Computed values

| Compound | Symmetry | Case | Functional | Harmonic heat capacity at 298 K by a learned potential [J/(mol K)] |
|---|---|---|---|---|
| tetragonal Ir3CuZn2Al2 | #123 | element: Cu | PET-OMAD, harmonic, at constant volume, on a structure that the potential relaxed and DFT didn't | 184.0 |
| monoclinic TlAg3O3 | #13 | - | PET-MAD, harmonic, at constant volume, on a structure that the potential relaxed and DFT didn't | 154.7 |
| Li2ZnO2 | Fdd2 | - | a learned potential, harmonic, at constant volume, on a structure that the potential relaxed and DFT didn't | 91.5 |
| monoclinic Ca2PdPt2Be | #12 | element: Be | a learned potential, harmonic, at constant volume, on a structure that the potential relaxed and DFT didn't | 139.2 |
| orthorhombic LaTc4Si2 | #65 | - | a learned potential, harmonic, at constant volume, on a structure that the potential relaxed and DFT didn't | 157.5 |
| monoclinic Th2SiP6O21 | #4 | - | PET-MAD, harmonic, at constant volume, on a structure that the potential relaxed and DFT didn't | 477 |
| rhombohedral InSbSe2 | #160 | - | a learned potential, harmonic, at constant volume, on a structure that the potential relaxed and DFT didn't | 98.0 |
| RbVTeO6 | C2 | - | a learned potential, harmonic, at constant volume, on a structure that the potential relaxed and DFT didn't | 165.6 |
| tetragonal Pt4CuGaGe | #123 | - | a learned potential, harmonic, at constant volume, on a structure that the potential relaxed and DFT didn't | 166.6 |
| Li2Hg2In | P4/mbm | - | a learned potential, harmonic, at constant volume, on a structure that the potential relaxed and DFT didn't | 116.5 |
| KNa3Ca4B4O12 | R3 | - | a learned potential, harmonic, at constant volume, on a structure that the potential relaxed and DFT didn't | 415 |
| hexagonal LuPdZn | #189 | - | a learned potential, harmonic, at constant volume, on a structure that the potential relaxed and DFT didn't | 72.9 |
| tetragonal K2TlCl3 | #123 | - | a learned potential, harmonic, at constant volume, on a structure that the potential relaxed and DFT didn't | 145.8 |
| Hf3Ir3Ge2Si | P-62m | - | a learned potential, harmonic, at constant volume, on a structure that the potential relaxed and DFT didn't | 209.7 |
| K2PtTe2 | Immm | element: Te | a learned potential, harmonic, at constant volume, on a structure that the potential relaxed and DFT didn't | 121.5 |
| CsK3AuSb | Cmcm | element: Cs | a learned potential, harmonic, at constant volume, on a structure that the potential relaxed and DFT didn't | 147.6 |
| orthorhombic Sc2Sn | #62 | - | a learned potential, harmonic, at constant volume, on a structure that the potential relaxed and DFT didn't | 70.8 |
| cubic NaCaP | #216 | - | a learned potential, harmonic, at constant volume, on a structure that the potential relaxed and DFT didn't | 69.3 |
| ThBC | C2/m | - | PET-MAD, harmonic, at constant volume, on a structure that the potential relaxed and DFT didn't | 55.5 |
| orthorhombic SrPd2H3 | #71 | - | a learned potential, harmonic, at constant volume, on a structure that the potential relaxed and DFT didn't | 106.8 |
| C1b MnAuSn | - | element: Mn | a learned potential, harmonic, at constant volume, on a structure that the potential relaxed and DFT didn't | 72.3 |
| orthorhombic KBa3Ge4 | #25 | - | a learned potential, harmonic, at constant volume, on a structure that the potential relaxed and DFT didn't | 194.4 |
| tetragonal CsClF | #139 | - | a learned potential, harmonic, at constant volume, on a structure that the potential relaxed and DFT didn't | 71.1 |
| Ca4SnW2O12 | R-3 | - | a learned potential, harmonic, at constant volume, on a structure that the potential relaxed and DFT didn't | 363 |